Simulation summary

- Sc2SbSe (Pnma): DFT (r2SCAN) electrons per atom (filled shells, Sc 3d) 1.8, band centre from the Fermi level (filled shells, Sc 3d) -2.74 eV, electrons per atom (filled shells, Sb 5s) 1.6, band centre from the Fermi level (filled shells, Sb 5s) -9.91 eV, electrons per atom (filled shells, Sb 5p) 4.1, band centre from the Fermi level (filled shells, Sb 5p) -2.96 eV
- La4InTe2Se (P2/m): r2SCAN+rVV10 electrons per atom (filled shells, Se 4p) 4.5, band centre from the Fermi level (filled shells, Se 4p) -4.17 eV
- RbPuSiS4 (P-1): r2SCAN+rVV10 electrons per atom (filled shells, Rb 4p) 6.0, band centre from the valence band top (filled shells, Rb 4p) -10.94 eV, electrons per atom (filled shells, Pu 6d) 1.9, electrons per atom (filled shells, Pu 5f) 5.3, band centre from the valence band top (filled shells, Pu 5f) -0.64 eV, electrons per atom (filled shells, Si 3p) 2.2
- Y2Rh4Zn2B (I4/mmm): DFT (r2SCAN) electrons per atom (filled shells, B 2p) 2.6, band centre from the Fermi level (filled shells, B 2p) -4.43 eV
- Pd5Cu5B2 (F-43m): DFT (r2SCAN) electrons per atom (filled shells, Pd 4d) 9.2, band centre from the Fermi level (filled shells, Pd 4d) -3.57 eV, electrons per atom (filled shells, Cu 3d) 9.8, band centre from the Fermi level (filled shells, Cu 3d) -2.51 eV, electrons per atom (filled shells, B 2p) 2.4, band centre from the Fermi level (filled shells, B 2p) -4.85 eV
- Bi4F15 (R-3c): DFT (r2SCAN) electrons per atom (filled shells, Bi 6s) 1.5, band centre from the Fermi level (filled shells, Bi 6s) -7.88 eV, electrons per atom (filled shells, Bi 6p) 0.9, band centre from the Fermi level (filled shells, Bi 6p) -4.80 eV, electrons per atom (filled shells, F 2p) 5.6, band centre from the Fermi level (filled shells, F 2p) -3.20 eV
- LaNiPdAl5 (Imm2): DFT (r2SCAN) electrons per atom (filled shells, Pd 4d) 9.3, band centre from the Fermi level (filled shells, Pd 4d) -4.50 eV, electrons per atom (filled shells, Al 3p) 2.2, band centre from the Fermi level (filled shells, Al 3p) -3.47 eV
- Mn3Ni2RhP3 (Amm2): DFT (r2SCAN) electrons per atom (filled shells, Mn 3d) 5.6, band centre from the Fermi level (filled shells, Mn 3d) -3.13 eV, electrons per atom (filled shells, Ni 3d) 8.9, band centre from the Fermi level (filled shells, Ni 3d) -2.62 eV, electrons per atom (filled shells, Rh 4d) 8.3, band centre from the Fermi level (filled shells, Rh 4d) -3.71 eV
- Y3Pt5Cu2 (P4/mbm): DFT (r2SCAN) electrons per atom (filled shells, Y 4d) 2.0, band centre from the Fermi level (filled shells, Y 4d) -3.04 eV, electrons per atom (filled shells, Pt 5d) 9.0, band centre from the Fermi level (filled shells, Pt 5d) -3.39 eV, electrons per atom (filled shells, Cu 3d) 9.7, band centre from the Fermi level (filled shells, Cu 3d) -3.19 eV
- RaSr2Te3 (P-3m1): r2SCAN+rVV10 electrons per atom (filled shells, Te 5s) 1.8, band centre from the valence band top (filled shells, Te 5s) -9.50 eV, electrons per atom (filled shells, Te 5p) 5.4, band centre from the valence band top (filled shells, Te 5p) -1.15 eV
- YNiSn (P-62m): DFT (r2SCAN) electrons per atom (filled shells, Sn 5p) 3.0, band centre from the Fermi level (filled shells, Sn 5p) -2.91 eV
- Sc5Al2Sn (I4/mcm): DFT (r2SCAN) electrons per atom (filled shells, Sc 3d) 1.8, band centre from the Fermi level (filled shells, Sc 3d) -1.28 eV, electrons per atom (filled shells, Al 3p) 2.7, band centre from the Fermi level (filled shells, Al 3p) -1.86 eV, electrons per atom (filled shells, Sn 5s) 1.4, band centre from the Fermi level (filled shells, Sn 5s) -7.73 eV
- Ni12InSn3 (P4/mmm): DFT (r2SCAN) electrons per atom (filled shells, Sn 5s) 1.5, band centre from the Fermi level (filled shells, Sn 5s) -8.48 eV, electrons per atom (filled shells, Sn 5p) 2.9, band centre from the Fermi level (filled shells, Sn 5p) -4.52 eV
- AuSbTeO6 (P-31c): DFT (r2SCAN) electrons per atom (filled shells, Au 5d) 9.8, band centre from the Fermi level (filled shells, Au 5d) -1.25 eV, electrons per atom (filled shells, Sb 5s) 0.8, band centre from the Fermi level (filled shells, Sb 5s) -10.00 eV, electrons per atom (filled shells, Sb 5p) 1.1, band centre from the Fermi level (filled shells, Sb 5p) -6.57 eV
- CN5S5O3F (P-1): r2SCAN+rVV10 electrons per atom (filled shells, O 2p) 4.7, band centre from the valence band top (filled shells, O 2p) -3.44 eV, electrons per atom (filled shells, F 2p) 5.4, band centre from the valence band top (filled shells, F 2p) -5.77 eV
- Ag2CuIn (I-4m2): DFT (r2SCAN) electrons per atom (filled shells, In 5p) 2.7, band centre from the Fermi level (filled shells, In 5p) -3.40 eV
- Pb(NH3)2Br2 (C2/m): r2SCAN+rVV10 electrons per atom (filled shells, H 1s) 0.5, band centre from the valence band top (filled shells, H 1s) -6.61 eV, electrons per atom (filled shells, Br 4p) 5.5, band centre from the valence band top (filled shells, Br 4p) -1.60 eV
- La3Cu2Sn4 (C2/m): DFT (r2SCAN) electrons per atom (filled shells, La 5d) 2.1, band centre from the Fermi level (filled shells, La 5d) -2.01 eV, electrons per atom (filled shells, La 4f) 0.1, band centre from the Fermi level (filled shells, La 4f) -1.63 eV, electrons per atom (filled shells, Cu 3d) 9.7, band centre from the Fermi level (filled shells, Cu 3d) -3.20 eV
- MnFe3 (I4/mmm): DFT (r2SCAN) electrons per atom (filled shells, Mn 3d) 5.7, band centre from the Fermi level (filled shells, Mn 3d) -2.94 eV, electrons per atom (filled shells, Fe 3d) 6.8, band centre from the Fermi level (filled shells, Fe 3d) -2.63 eV
- SrPdCuSb2 (P4/nmm): DFT (r2SCAN) electrons per atom (filled shells, Sb 5p) 3.9, band centre from the Fermi level (filled shells, Sb 5p) -3.26 eV
- PrNi2Ge2 (I4/mmm): DFT (r2SCAN) electrons per atom (filled shells, Ge 4p) 3.0, band centre from the Fermi level (filled shells, Ge 4p) -3.25 eV
- Ca2GaAl3 (R-3m): DFT (r2SCAN) electrons per atom (filled shells, Ga 4s) 1.2, band centre from the Fermi level (filled shells, Ga 4s) -6.10 eV, electrons per atom (filled shells, Ga 4p) 2.7, band centre from the Fermi level (filled shells, Ga 4p) -2.71 eV, electrons per atom (filled shells, Al 3p) 2.5, band centre from the Fermi level (filled shells, Al 3p) -2.89 eV
- TiMnPt2Ga2 (P-3m1): DFT (r2SCAN) electrons per atom (filled shells, Ti 3d) 2.9, band centre from the Fermi level (filled shells, Ti 3d) -2.01 eV, electrons per atom (filled shells, Mn 3d) 5.5, band centre from the Fermi level (filled shells, Mn 3d) -3.07 eV, electrons per atom (filled shells, Pt 5d) 9.0, band centre from the Fermi level (filled shells, Pt 5d) -4.01 eV
- MgCoSn4 (P4/mmm): DFT (r2SCAN) electrons per atom (filled shells, Co 3d) 8.1, band centre from the Fermi level (filled shells, Co 3d) -1.48 eV, electrons per atom (filled shells, Sn 5s) 1.5, band centre from the Fermi level (filled shells, Sn 5s) -7.24 eV, electrons per atom (filled shells, Sn 5p) 2.8, band centre from the Fermi level (filled shells, Sn 5p) -3.25 eV
- LaCuZnP2 (P3m1): DFT (r2SCAN) electrons per atom (filled shells, La 5d) 2.1, electrons per atom (filled shells, La 4f) 0.2, band centre from the valence band top (filled shells, La 4f) -2.02 eV, electrons per atom (filled shells, Cu 3d) 9.7, band centre from the valence band top (filled shells, Cu 3d) -2.91 eV, electrons per atom (filled shells, Zn 3d) 10
- Hf3Nb3Sn2 (R32): DFT (r2SCAN) electrons per atom (filled shells, Sn 5p) 2.9, band centre from the Fermi level (filled shells, Sn 5p) -3.22 eV
- Nb6MnRu5 (Immm): DFT (r2SCAN) electrons per atom (filled shells, Nb 4d) 4.1, band centre from the Fermi level (filled shells, Nb 4d) -3.19 eV, electrons per atom (filled shells, Mn 3d) 5.8, band centre from the Fermi level (filled shells, Mn 3d) -2.07 eV, electrons per atom (filled shells, Ru 4d) 7.2, band centre from the Fermi level (filled shells, Ru 4d) -3.42 eV
- Hf8Sb2As (C2/m): DFT (r2SCAN) electrons per atom (filled shells, As 4s) 1.5, band centre from the Fermi level (filled shells, As 4s) -11.85 eV, electrons per atom (filled shells, As 4p) 3.8, band centre from the Fermi level (filled shells, As 4p) -3.88 eV
- Cs2HfI6 (Fm-3m): r2SCAN+rVV10 electrons per atom (filled shells, Cs 5p) 6.0, band centre from the valence band top (filled shells, Cs 5p) -7.50 eV, electrons per atom (filled shells, Hf 5d) 2.6, electrons per atom (filled shells, I 5p) 5.4, band centre from the valence band top (filled shells, I 5p) -1.50 eV
- C22H32CoN2O10 (P1): r2SCAN+rVV10 electrons per atom (filled shells, N 2p) 3.3, band centre from the valence band top (filled shells, N 2p) -5.26 eV, electrons per atom (filled shells, H 1s) 0.6, band centre from the valence band top (filled shells, H 1s) -6.30 eV, electrons per atom (filled shells, Co 3d) 7.3, band centre from the valence band top (filled shells, Co 3d) -1.66 eV
- InPaV2O8 (I-4): DFT (r2SCAN) electrons per atom (filled shells, In 5s) 0.5, band centre from the valence band top (filled shells, In 5s) -7.35 eV, electrons per atom (filled shells, In 5p) 0.7, band centre from the valence band top (filled shells, In 5p) -6.08 eV, electrons per atom (filled shells, Pa 6d) 1.5, band centre from the valence band top (filled shells, Pa 6d) -6.12 eV
- Ti2VTe4 (Cm): DFT (r2SCAN) electrons per atom (filled shells, Ti 3d) 2.8, band centre from the valence band top (filled shells, Ti 3d) -2.14 eV, electrons per atom (filled shells, V 3d) 3.9, band centre from the valence band top (filled shells, V 3d) -1.58 eV, electrons per atom (filled shells, Te 5s) 1.8, band centre from the valence band top (filled shells, Te 5s) -11.70 eV